| Formula | Symmetry | Method | Result |
|---|---|---|---|
| Ba2Sr2Mg4Si3Ge | I4mm | LDA | cell volume V 619.5 Å³; number of formula units Z 2; volume per atom 25.81 Å³ |
| Sn₂SSe | P4/mmm | PET-OMAD-S (machine-learned potential) | cell volume V 100.0 Å³; number of formula units Z 1; volume per atom 25.01 Å³ |
| Zn₅Ge | R32 | PBE | cell volume V (hexagonal axes, Z = 3) 308.3 Å³; volume per atom 17.13 Å³ |
| Dy₃Ni₇B₂ | P6₃/mmc | PBE | cell volume V (Z = 2) 317.5 Å³ |